We ran r2SCAN on Zn$_6$ScY$_2$ in P6/mmm, no. 191 and found that its Y 4d PDOS at E$_F$ (states/eV/Y atom) is 0.99, its Sc 3d PDOS at E$_F$ (states/eV/Sc atom) is 1.34 and its Zn 3d PDOS at E$_F$ (states/eV/Zn atom) is 0.013.
When VClBr$_3$ in Pmn2$_1$, no. 31 (at 4 GPa) is calculated with r2SCAN+rVV10, the volume is 25.7 Å³/atom.